Calculated properties

the RPA on a reaction (on r2SCAN's orbitals) predicts that orthorhombic Mn₂RhPt (Pmmm, #47) (reaction: release_Mn) has an energy to give off solid Mn by the RPA of 0.71 eV per Mn atom.